DFT-HSE06 predicts that ZnPbSn2S2Se2 (space group P2/m, monoclinic) (remark: doubtful: the cell and its end members may not have kept one structure) has an enthalpy of mixing ΔH_mix from the P2/m end members PbSnSSe and ZnSnSSe of 51.53 meV per atom.